We ran DFT-r2SCAN on C6H5N3 (P21/m, monoclinic) and found that its unit cell volume (Z = 2) is 306.6 Å³.

We ran DFT (LDA) on GaSn3C3N (Pm) and found that its cell volume V is 114.3 Å³, its number of formula units Z is 1 and its volume per atom is 14.28 Å³.

When AgMnInTe3 (silver manganese indium telluride) (P1, triclinic) is calculated with DFT-r2SCAN, the unit cell volume is 199.1 Å³ and the number of formula units Z is 1.

We ran DFT-r2SCAN on Hg5SSe4 (R3m, rhombohedral) and found that its cell volume (hexagonal axes) is 864.9 Å³ and its number of formula units Z is 3.

When Pb2ZrTiO6 (lead zirconium titanium oxide) (P4/mmm, tetragonal) is calculated with DFT-PBEsol, the unit cell volume (10 atoms) is 131.1 Å³.

When Ti3MoN4 (titanium molybdenum nitride) (Cmmm, orthorhombic) is calculated with DFT-PBEsol, the unit-cell volume (Z = 2) is 150.6 Å³ and the volume per atom is 9.412 Å³.

We ran rev-vdW-DF2 on Sn3S4Te2 (P3m1, trigonal) and found that its unit cell volume (9 atoms) is 231.7 Å³ and its volume per atom is 25.74 Å³.

We ran DFT-PBEsol on Pt4Cd3Ge5 (platinum cadmium germanide) (P-43m, cubic) and found that its conventional cell volume (Z = 1) is 229.1 Å³.

When Ta3Ag2TeS6 (Amm2, orthorhombic) is calculated with DFT-r2SCAN, the unit-cell volume (Z = 2) is 470.9 Å³ and the volume per atom is 19.62 Å³.

We ran r2SCAN+rVV10 on TlCu3S2 (P-3m1) and found that its unit cell volume (6 atoms) is 132.2 Å³.

When In2Te (Cmcm) is calculated with DFT-r2SCAN, the cell volume V is 368.4 Å³, the number of atoms in the cell is 12 and the volume per atom is 30.70 Å³.

We ran r2SCAN+U on FeHPO4 (P21) and found that its unit-cell volume (14 atoms) is 142.4 Å³.